r²SCAN run on orthorhombic LaYO₃ (Pnma, #62) finished: La-site Vzz = -16.2 ×10²¹ V/m², asymmetry parameter of the electric field gradient at La = 0.57, unsigned quadrupole coupling constant (QCC) of La = 80.7 MHz, highest-frequency La NQR line = 16.7 MHz, Y-site Vzz = 3.91 ×10²¹ V/m², asymmetry parameter of the electric field gradient at Y = 0.62
r²SCAN run on Mg₅Zn (P4/mmm, #123) (remark: metallic, and in good metals electrons carry most of the heat) finished: K/G = 2.88, longitudinal speed of sound = 5.05 km s⁻¹, transverse speed of sound = 2.46 km s⁻¹, average elastic wave velocity vm = 2.76 km s⁻¹, Debye temperature = 299 K, minimum lattice thermal conductivity = 0.73 W/m-K